Calculated properties

DFT-r2SCAN run on Sn2 Ti8 W1 (space group Immm, no. 71) finished: electrons per atom (filled shells, Ti 3d) = 2.9, band centre from the Fermi level (filled shells, Ti 3d) = -1.38 eV, electrons per atom (filled shells, W 5d) = 5.2, band centre from the Fermi level (filled shells, W 5d) = -2.03 eV, electrons per atom (filled shells, Sn 5s) = 1.4, band centre from the Fermi level (filled shells, Sn 5s) = -8.29 eV
DFT-r2SCAN run on Ti10Ga3As3 (space group P-62m) finished: electrons per atom (filled shells, Ti 3d) = 3.0, band centre from the Fermi level (filled shells, Ti 3d) = -1.61 eV, electrons per atom (filled shells, Ga 4s) = 1.2, band centre from the Fermi level (filled shells, Ga 4s) = -6.86 eV, electrons per atom (filled shells, Ga 4p) = 2.7, band centre from the Fermi level (filled shells, Ga 4p) = -2.41 eV
DFT-r2SCAN run on Co2 Cu1 La5 (space group I4/mcm, no. 140) finished: electrons per atom (filled shells, La 5d) = 2.4, band centre from the Fermi level (filled shells, La 5d) = -1.57 eV, electrons per atom (filled shells, La 4f) = 0.2, band centre from the Fermi level (filled shells, La 4f) = -1.15 eV, electrons per atom (filled shells, Co 3d) = 7.9, band centre from the Fermi level (filled shells, Co 3d) = -1.68 eV
DFT-r2SCAN run on K6 O6 Pa1 (space group R-3, no. 148) finished: electrons per atom (filled shells, K 3p) = 6.0, band centre from the valence band top (filled shells, K 3p) = -12.70 eV, electrons per atom (filled shells, Pa 6d) = 1.7, band centre from the valence band top (filled shells, Pa 6d) = -2.12 eV, electrons per atom (filled shells, Pa 5f) = 1.6, band centre from the valence band top (filled shells, Pa 5f) = -1.13 eV